Computed values

crystal, symmetry, method, reflectivity (450 nm) [%], reflectivity (550 nm) [%], reflectivity (633 nm) [%], reflectivity (650 nm) [%]
intermetallic Zr8Rh3Ag, "P4/mmm, #123", DFT (r2SCAN), 56, 59, 58, 58